compound & space group & theory & result \\
\hline
Co6MoSi6 & P6/mmm & GFN1-xTB (tight binding) & unit cell volume (Z = 1) 161.8 Å³ \\
KNaAl2Sb8 & Pmn21 & r2SCAN+rVV10 & unit cell volume (24 atoms) 760.1 Å³ \\
BaGa2O4 & I-4 & r2SCAN & unit cell volume 232.1 Å³; number of formula units Z 2 \\
CoMnF6 & R-3 & PBE & unit cell volume (hexagonal axes) 296.9 Å³; number of atoms in the cell 24; volume per atom 12.37 Å³ \\